First-principles data

r²SCAN run on YPdAl [Pnma], (001) surface, ending in Y over Pd finished: surface energy per unit area = 1.5 J m-2
r²SCAN run on HgZn2O3 [Fdd2] finished: magnetic moment per atom = 0.0 μB/atom
r²SCAN+rVV10 run on K2SnCl4·H2O [Pnma] finished: EST (hole) = 1.09 eV, depth of the hole polaron level = 2.42 eV
r²SCAN run on Ba3Al2Si2 [Immm] finished: highest phonon frequency ω_max = 369 cm-1, mean vibrational frequency = 155 cm-1, Debye characteristic temperature from the first moment of the phonon spectrum = 298 K, maximum phonon gap = 20 cm-1, phonon zero-point energy EZP = 28.9 meV atom⁻¹, specific isochoric heat capacity cv at T = 298 K = 0.315 J/g·K
HSE run on La3AgGeS7 [P63] finished: theoretical Eg (direct) = 3.01 eV, theoretical SOC-corrected band gap = 2.79 eV; vs measured: band gap = 2.5 eV (hexagonal)
HSE run on GeSeS [I212121] finished: theoretical Eg (direct) = 3.00 eV
GGA-PBEsol run on CsBeBr2Cl [Cmc21] finished: heat of formation = -1.6 eV per atom
r²SCAN run on Zr4TiZn [Cmmm] finished: heat of formation = -0.1 eV per atom
r²SCAN with spin–orbit coupling run on monoclinic wolframite scandium orthoniobate, electron carriers finished: thermopower at 900 K for a doping level of 1e+18 cm⁻³ = -839 μV/K, thermopower at 900 K for a doping level of 1e+19 cm⁻³ = -641 μV/K, thermopower at 900 K for a doping level of 1e+20 cm⁻³ = -443 μV/K, thermopower at 900 K for a doping level of 1e+21 cm⁻³ = -250 μV/K
r²SCAN run on InMo6S8 Chevrel phase finished: ratio of absorption cross-section to particle volume for a small sphere suspended in water at wavelengths of 400 to 700 nm = 10 μm²/μm³, ratio of absorption cross-section to particle volume for a small sphere suspended in water at wavelengths of 700 to 1350 nm = 3.8 μm²/μm³
r²SCAN+U run on infinite-layer LaNiO2 finished: unsigned quadrupole coupling constant (QCC) of O = 2.52 MHz, highest O NQR frequency = 0.737 MHz
r²SCAN run on ScTa4C5 [R-3m] (remark: metallic, and in good metals electrons carry most of the heat) finished: Pugh's ductility index (B/G) = 1.37, vl = 6.95 km/s, shear-wave speed cs = 4.22 km/s, average elastic wave velocity vm = 4.67 km/s, Debye temperature TD = 618 K, lower limit of lattice thermal conductivity = 1.7 W/m-K
r²SCAN+rVV10 run on MoO2(100) (P42/mnm)/FeF2(101) (P42/mnm) junction (remark: this method failed a lab check: work of separation) finished: work per unit area to separate the interface into two free surfaces = 1.99 J m-2
r²SCAN run on MgZn7Se8 [F-43m] finished: ⟨ε_static⟩ = 9.1, average polar phonon energy = 32 meV, average phonon energy = 20 meV
r²SCAN run on Ti4CuN2(1 3 0) surface [Cmcm] finished: E_vac − EF = 3.9 eV
GGA-PBEsol run on La2AuSb [P4/mmm] finished: C13 = 53.37 GPa, C33 = 108.8 GPa, C44 = 26.74 GPa, Drude ħω_p (rms average over x, y and z) = 3.497 eV, free-carrier plasma energy in the ab plane = 3.510 eV, ωp ∥ c = 3.472 eV
r²SCAN+rVV10 run on TlAc2AgS4 [Cmcm] finished: ΔE_hull = 66 meV atom⁻¹, E_coh = 4.85 eV per atom, ρ = 6.47 g/cm3, ΔEf with SOC = -1.635 eV per atom
r²SCAN+rVV10 run on TaAs(103) (I41md)/YSe(100) (Fm-3m) junction, fit 2 finished: work per unit area to separate the interface into two free surfaces = 1.55 J m-2, d_min (film–substrate) = 2.69 Å, junction contact potential = 2.10 eV
PET-OMat-S (machine-learned potential) run on Ca2Au2Al [C2/c] finished: average volume per atom = 24 Å³ per atom
r²SCAN run on Y3IrGa3 [C2/m] finished: interband part of Im ε(ω) at a photon energy of 0.5 eV = 45, interband part of Im ε(ω) at a photon energy of 0.75 eV = 40, interband part of Im ε(ω) at a photon energy of 1 eV = 29, interband part of Im ε(ω) at a photon energy of 1.25 eV = 25, interband part of Im ε(ω) at a photon energy of 1.5 eV = 22, interband part of Im ε(ω) at a photon energy of 2 eV = 14
r²SCAN run on iron trigallide [P42/mnm] finished: αa (300 K) = 9.5 ×10⁻⁶ K⁻¹, thermal expansion coefficient along the b axis at 300 K = 9.5 ×10⁻⁶ K⁻¹, linear thermal expansion coefficient along the c axis at 300 K = 7.3 ×10⁻⁶ K⁻¹
r²SCAN run on BaPd2InSi [P4/nmm] finished: heat of formation = -0.7 eV per atom
PET-OMat-S (machine-learned potential) run on TaNbC2 [I41/amd] finished: lowest zone-center optical phonon frequency (negative if imaginary) = 107.1 cm-1
HSE run on Cs2PbThS4 [P2/m] finished: theoretical bandgap energy = 2.4 eV
r²SCAN run on GdCd2Sn [P4/mmm], (001) surface finished: surface energy per unit area = 0.8 J m-2
r²SCAN run on rhombohedral Bi [R-3m], +1.6% biaxial strain in the (11-20) plane, other dimensions held finished: lowest zone-center optical phonon frequency (negative if imaginary) = 88.29 cm-1
r²SCAN run on Ti2ZnGa3 [Cmmm] finished: ħω_p = 4.5 eV, rms electron speed at EF = 0.52 ×10⁶ m/s, ω_log = 22 meV, λ-weighted rms phonon frequency √⟨ω²⟩ = 26 meV, λ⟨(ħω)²⟩ = 160 meV², energy below which phonons contribute 50% of the EPC constant λ = 22 meV
r²SCAN+rVV10 run on Ba39TcBi16O16 [Fmm2] finished: ρ = 6.21 g/cm3, E_hull (compound itself excluded from the hull) = 91 meV atom⁻¹, E_coh = 4.36 eV per atom, N(EF) = 0.00 per eV per atom
r²SCAN+rVV10 run on C6H12Cl4N2O2Sn [P-1] finished: EFG Vzz (Sn) = -27.7 ×10²¹ V/m², η of the EFG at Sn = 0.31
r²SCAN run on SrHfTaIr2 [I-4m2] finished: ħω_p (intraband, unscreened) = 3.10 eV, energy of the lowest plasmon mode = 13.76 eV, solar absorptance αs (opaque) = 51 %, visible light transmittance of a 10 nm film = 35 %, hyperbolic spectral bandwidth Δ(ħω) = 0.00 eV, interband ε2 averaged over 800–2500 nm = 28
r²SCAN+rVV10 run on Rb2CeBr4Cl2 [C2/m] finished: ΔE_hull = 4 meV atom⁻¹, E_coh = 3.69 eV per atom, ρ = 3.89 g/cm3
r²SCAN run on Co4MnS8 [C2/m] finished: mean on-site force constant Φii of Co = 203 N/m, mean on-site force constant Φii of Mn = 122 N/m, mean on-site force constant Φii of S = 153 N/m